Within PBEsol, ZnNiHfMg in F-43m, #216 is found to have a near-Fermi-level density of states (DOS, window half-width ≈ 0.2 eV) of 0.541 states/eV per atom, a mean carrier speed at the Fermi energy of 3.975 10⁵ m/s, a shear modulus (VRH average) of 53.99 GPa, a Young's modulus (Voigt–Reuss–Hill average) of 140.3 GPa, a c11 of 160.4 GPa and a c12 of 94.94 GPa.
ReMo2S4Se2 in Cm, #8 (at 2 GPa) was studied in rev-vdW-DF2, where its near-Fermi-level density of states (DOS, window half-width ≈ 0.2 eV) equals 0.542 states/eV per atom.
AuIrBa2 in R3m, #160 was studied in HSE06 (remark: doubtful: the average over energy may be far from the value at the Fermi level itself, and can even change the other way), where its near-Fermi-level density of states (DOS, window half-width ≈ 0.2 eV) equals 0.510 states/eV per atom.
Z-phase TaCrN in P4/nmm was studied in OFR2, where its near-Fermi-level density of states (DOS, window half-width ≈ 0.2 eV) equals 0.355 states/eV per atom.
Fe2Co4Si3Ge in Pmm2 (+1% uniaxial strain along [001]) was studied in r2SCAN, where its near-Fermi-level density of states (DOS, window half-width ≈ 0.2 eV) equals 0.593 states/eV per atom, its near-EF spin polarization equals -26.11 % and its largest on-site spin moment equals 2.568 μ_B.
Cu3Pt3Ti2 in R32, #155 was studied in PBEsol, where its near-Fermi-level density of states (DOS, window half-width ≈ 0.2 eV) equals 0.425 states/eV per atom, its shear modulus (VRH average) equals 61.75 GPa, its Young's modulus (Voigt–Reuss–Hill average) equals 166.7 GPa, its c11 equals 256.9 GPa, its c12 equals 122.3 GPa and its c13 equals 153.3 GPa.
Within SG4, a (001) film of Ir2RhAl8 (about 11 Å thick (on the ordered crystal's own axes)) is found to have a near-Fermi-level density of states (DOS, window half-width ≈ 0.2 eV) of 0.328 states/eV per atom.
Al2Ge in P6_3/mmc, #194 was studied in PBEsol+D3, where its near-Fermi-level density of states (DOS, window half-width ≈ 0.2 eV) equals 0.284 states/eV per atom.
Within HSEsol, rock-salt ZrN in Fm-3m, #225 (+3% biaxial strain in the (111) plane) is found to have a near-Fermi-level density of states (DOS, window half-width ≈ 0.2 eV) of 0.275 states/eV per atom and a mean carrier speed at the Fermi energy of 11.89 10⁵ m/s.
Within r2SCAN, Al2PtSrSi in I4mm, #107 is found to have a near-Fermi-level density of states (DOS, window half-width ≈ 0.2 eV) of 0.335 states/eV per atom.
Within HSE06, TiNiAgAl in F-43m is found to have a near-Fermi-level density of states (DOS, window half-width ≈ 0.2 eV) of 0.371 states/eV per atom and a mean carrier speed at the Fermi energy of 3.375 10⁵ m/s.
Sn4HgPt3Ba2 in P-4m2, #115 was studied in PBEsol (remark: doubtful), where its near-Fermi-level density of states (DOS, window half-width ≈ 0.2 eV) equals 0.445 states/eV per atom.
Within r²SCAN+SOC, the (11-20) face of GaZnTa4C2 in P-6m2, #187 (7.7 Å film) is found to have a near-Fermi-level density of states (DOS, window half-width ≈ 0.2 eV) of 0.452 states/eV per atom.
Ag3Pt in Pm-3m, #221 (+3% uniaxial strain along [111], other dimensions held) was studied in MS-PBEl, where its near-Fermi-level density of states (DOS, window half-width ≈ 0.2 eV) equals 0.318 states/eV per atom, its mean carrier speed at the Fermi energy equals 8.683 10⁵ m/s, its elastic strain energy equals 8.772 meV per atom and its axial stress under uniaxial loading (tensile positive) equals 5.727 GPa.
Within r2SCAN, Cu2AgI4 in P-42m, #111 is found to have a near-Fermi-level density of states (DOS, window half-width ≈ 0.2 eV) of 0.779 states/eV per atom.
Within HSE06, In3Pd2Cu in P4/mmm, #123 is found to have a near-Fermi-level density of states (DOS, window half-width ≈ 0.2 eV) of 0.256 states/eV per atom.
Within r2SCAN, SrMgZnAl2 in Imm2 is found to have a near-Fermi-level density of states (DOS, window half-width ≈ 0.2 eV) of 0.365 states/eV per atom, a ħω_p (directional average) of 5.113 eV and a ⟨ρλ⟩ (orientational average) of 15.49 10⁻¹⁶ Ω m².
Within HSE06, CuAl5 in P4/mmm (remark: doubtful) is found to have a near-Fermi-level density of states (DOS, window half-width ≈ 0.2 eV) of 0.312 states/eV per atom.
Within PBEsol, RuCo8 in I4/mmm, #139 (remark: doubtful: two programs disagree under PBEsol) is found to have a near-Fermi-level density of states (DOS, window half-width ≈ 0.2 eV) of 1.485 states/eV per atom and a near-EF spin polarization of -29.09 %.
Within HISS, Zr2Ge in I4/mcm, #140 is found to have a near-Fermi-level density of states (DOS, window half-width ≈ 0.2 eV) of 0.385 states/eV per atom.
Within HSEsol, MoSi2 in P4/mmm, #123 (on the lattice of FeSi2) is found to have a near-Fermi-level density of states (DOS, window half-width ≈ 0.2 eV) of 0.363 states/eV per atom and a mean carrier speed at the Fermi energy of 5.952 10⁵ m/s.
Within PBEsol, GaNiRu2Zr4 in R-3m, #166 (+1.6% uniaxial strain along [0001], other dimensions held) is found to have a near-Fermi-level density of states (DOS, window half-width ≈ 0.2 eV) of 0.794 states/eV per atom, an elastic strain energy of 2.459 meV per atom and an axial stress under uniaxial loading (tensile positive) of 3.122 GPa.
InIr2Y2 in Immm, #71 (+1.5% biaxial strain in the (100) plane) was studied in optB88-vdW, where its near-Fermi-level density of states (DOS, window half-width ≈ 0.2 eV) equals 0.687 states/eV per atom.
Hf3Sc2N4 in P-3m1, #164 was studied in optB88-vdW, where its near-Fermi-level density of states (DOS, window half-width ≈ 0.2 eV) equals 0.315 states/eV per atom.
Within mBEEF, TaTiMn4 in F-43m (remark: doubtful) is found to have a near-Fermi-level density of states (DOS, window half-width ≈ 0.2 eV) of 0.642 states/eV per atom, a near-EF spin polarization of 30.35 % and a largest on-site spin moment of 1.805 μ_B.
Within HSE06, 1T-TaTe2 in P-3m1, #164 is found to have a near-Fermi-level density of states (DOS, window half-width ≈ 0.2 eV) of 0.473 states/eV per atom and a mean carrier speed at the Fermi energy of 6.396 10⁵ m/s.
AlTa5C2 in P-6m2, #187 was studied in HSE06, where its near-Fermi-level density of states (DOS, window half-width ≈ 0.2 eV) equals 0.341 states/eV per atom.
Within PBEsol, ErZnAsO in R-3m (on the lattice of LaZnAsO) (remark: doubtful) is found to have a near-Fermi-level density of states (DOS, window half-width ≈ 0.2 eV) of 1.828 states/eV per atom.
Within r2SCAN, PtNi3V6 in Amm2, #38 (at 8 GPa) is found to have a near-Fermi-level density of states (DOS, window half-width ≈ 0.2 eV) of 0.893 states/eV per atom.
ZnCu2GeSTe3 in Cm, #8 (-1.2% biaxial strain in the (001) plane) was studied in r2SCAN, where its near-Fermi-level density of states (DOS, window half-width ≈ 0.2 eV) equals 0.039 states/eV per atom, its elastic strain energy equals 1.731 meV per atom and its ⟨σ∥⟩ (tension positive) equals -0.917 GPa.
The (110) face of Cu7Ag3 in Pmmm, #47 (8.1 Å film) was studied in HSE12s (remark: doubtful), where its near-Fermi-level density of states (DOS, window half-width ≈ 0.2 eV) equals 0.255 states/eV per atom.
Within r2SCAN, GaNiPtPd in P4/nmm, #129 is found to have a near-Fermi-level density of states (DOS, window half-width ≈ 0.2 eV) of 0.820 states/eV per atom.